Simulation summary

Sr(AsF6)F (P-1, No. 2)
functional: r²SCAN
theoretical bandgap: 5.50 eV

yttrium gallium nitride Y4Ga2N (I4/mmm, No. 139)
functional: r²SCAN
shear modulus μ: 42.1 GPa
elastic modulus: 107 GPa
Poisson's ratio ν: 0.27
mass density: 5.18 g cm⁻³
bulk modulus B: 76.8 GPa
universal anisotropic index: 0.74

forsterite (magnesium orthosilicate) (Pnma, No. 62), electron carriers
functional: HSE06+SOC
Seebeck coefficient S at T = 600 K and doping concentration 1e+18 cm⁻³: -472 uV/K
Seebeck coefficient S at T = 600 K and doping concentration 1e+19 cm⁻³: -277 uV/K
Seebeck coefficient S at T = 600 K and doping concentration 1e+20 cm⁻³: -110 uV/K

fayalite (iron orthosilicate)
functional: r²SCAN
formation energy per atom: -2.02 eV/atom
lab value: formation enthalpy = -343.7 kcal/mol (298 K)

CaMg7Cu5 (Imm2)
functional: r²SCAN
closest Cu–Cu contact distance: 2.62 Å
closest Mg–Cu contact distance: 2.65 Å
closest Mg–Mg contact distance: 2.84 Å
closest Ca–Mg contact distance: 3.06 Å

NaGaH3BP2O10 (C2/c, No. 15), mobile holes (h⁺)
functional: HSE06+SOC
remark: The holes are so heavy that they may hop rather than move in bands, which the calculation assumes
max. power factor/τ (T = 300 K): 9.0 ×10¹⁰ W/(m K² s)
max. power factor/τ (T = 600 K): 12 ×10¹⁰ W/(m K² s)
max. power factor/τ (T = 900 K): 12 ×10¹⁰ W/(m K² s)

Sc4IrNi2Zn (R-3m)
functional: MACE-MPA-0 (machine-learned potential)
V/N: 16.9 A^3/atom

Ba3Mn2O6 (I4/mmm)
functional: r2SCAN+U
5p orbital population per Ba atom (occupied states): 5.9
centroid of the occupied Ba 5p PDOS (EF = 0): -11.36 eV
3d orbital population per Mn atom (occupied states): 5.0
centroid of the occupied Mn 3d PDOS (EF = 0): -3.89 eV
2p orbital population per O atom (occupied states): 5.2
centroid of the occupied O 2p PDOS (EF = 0): -2.68 eV

manganese niobium fluoride MnNbF6 (P-1, No. 2), (110) facet, top layer F, then 2 F
functional: r2SCAN+U
out-of-plane displacement of outer fluorine atoms (positive away from the slab centre): 0.06 Å

lithium barium tungsten nitride LiBa4W2N7 (P2/c, No. 13)
functional: r²SCAN
electron DOS mass mde: 2.2 m_e
effective density of states in the conduction band at 300 K: 8.3e+19 cm^-3
energy of the next conduction band above the lowest one: 0.00 eV
hole effective mass mh*: 7.8 m_e
density of states effective mass of holes: 5.7 m_e
effective DOS Nv (T = 300 K): 3.4e+20 cm^-3

MgIrSn (Fddd)
functional: r²SCAN
V/N: 19.4 A^3/atom

manganese nickel germanide MnNi4Ge (C2/m, No. 12)
functional: r²SCAN
4p orbital population per Ge atom (occupied states): 3.2
centroid of the occupied Ge 4p PDOS (EF = 0): -4.80 eV

K-Sn-Bi compound K5SnBi3 (P21/c, No. 14)
functional: r2SCAN+rVV10
zz component of the Sn electric-field-gradient tensor in its principal axis system: -5.52 ×10²¹ V/m²
asymmetry parameter η of the Sn EFG tensor: 0.54

MgSiPAs (I212121, No. 24)
functional: PET-MAD-S 1.6 (machine-learned potential)
V/N: 22.2 A^3/atom

Ni-Pt-Ga compound Ni2PtGa (P4/mmm, No. 123)
functional: r2SCAN+SOC
Pt orbital moment for magnetization along the c axis: 0.022 μB
orbital moment of Pt for a-axis magnetisation: 0.038 μB

manganese hafnium sulfide Mn2Hf3S8 (C2/m, No. 12), temperature: 300 K
functional: r²SCAN
100 × F_cubic/F_harmonic at classical thermal displacements: 19
% of heat-carrying phonon scattering from 4ph processes: 6
percentage of lattice thermal conductivity from wave-like tunnelling: 6